Compound, Symmetry, Method, Result
PbCs2O2, P-1, MACE-MPA-0 (machine-learned potential), conventional cell volume 607.0 Å³; number of formula units Z 4; volume per atom 30.35 Å³
ordered Cd0.5Mg0.5S0.75Se0.25, Pmm2, PBEsol, conventional cell volume 195.3 Å³; number of atoms in the cell 8
InGa3Sb2As2, Amm2, LDA, conventional cell volume 420.6 Å³; number of formula units Z 2
BiRuTa, F-43m, r2SCAN+rVV10, conventional cell volume (12 atoms) 245.0 Å³
beta-InSe, -, optB88-vdW, conventional cell volume (8 atoms) 248.3 Å³
Fe2Lu, Fd-3m, PET-OMat-S (machine-learned potential), conventional cell volume (Z = 8) 362.5 Å³
Al6Ga2Mn, P-62m, mBEEF, conventional cell volume 138.6 Å³; number of formula units Z 1
TaCoTe, P4/nmm, r2SCAN+rVV10, conventional cell volume 119.0 Å³; number of atoms in the cell 6
PtPd, C2/m, HSE06, conventional cell volume 119.6 Å³; number of formula units Z 4
HfSr2GeO6, Fm-3m, r2SCAN+D3(BJ)-ATM, conventional cell volume 489.8 Å³; number of atoms in the cell 40
cubic La2O3, Ia-3, r2SCAN, conventional cell volume (80 atoms) 1474 Å³; volume per atom 18.42 Å³
PbSi2Ge3, I-4m2, PET-OMAD-S (machine-learned potential), conventional cell volume (12 atoms) 291.1 Å³; volume per atom 24.26 Å³
AuTa6C4Sb, Pmmn, r2SCAN, conventional cell volume (24 atoms) 329.0 Å³
Cu3SiO5, I-42m, r2SCAN, conventional cell volume 843.1 Å³; number of formula units Z 8; volume per atom 11.71 Å³
Mn4AgO8, Cm, r2SCAN, conventional cell volume 272.2 Å³; number of atoms in the cell 26
ScKSTe, Pmm2, PET-OMAD-S (machine-learned potential), conventional cell volume 142.9 Å³; number of atoms in the cell 4